Calculated properties

compound  symmetry  theory  result
HfMo3Mn8  P3m1  DFT (r2SCAN)  PDOS(EF) of hafnium 5d orbitals per eV per atom of Hf 0.70; PDOS(EF) of molybdenum 4d orbitals per eV per atom of Mo 1.00; PDOS(EF) of manganese 3d orbitals per eV per atom of Mn 0.46
Ni5Pt7  Pm  DFT (r2SCAN)  PDOS(EF) of nickel 3d orbitals per eV per atom of Ni 0.74; PDOS(EF) of platinum 5d orbitals per eV per atom of Pt 0.69